With r²SCAN, we obtain for Cl6Na4Sn (Cmcm, orthorhombic) an energy above the hull (EAH) of 25 meV/atom, an E_coh per atom of 3.21 eV atom⁻¹, a ρ of 2.72 g cm⁻³ and a SOC-corrected formation energy of -1.813 eV atom⁻¹. With r²SCAN, we obtain for As4Hf2Ni2Pd2Ti (Pm, monoclinic) a computed energy gap including spin-orbit interaction of 0.00 eV. With r²SCAN, we obtain for LiAgTaNbO6 (R3) (remark: doubtful) a hole effective mass (harmonic mean over directions) of 1.926 mₑ. Calculations on Sn incorporated on the As sublattice (Sn_As) in monoclinic arsenic triselenide (P21/c, monoclinic) (site 4e at 0.37 0.2 0.76) with HSE06 yield a (+/0) donor level above the valence band of 0.75 eV, a (+/0) donor level below the conduction band of 1.32 eV, a (0/−) acceptor level above the valence band of 0.84 eV and a (0/−) acceptor level below the conduction band of 1.23 eV.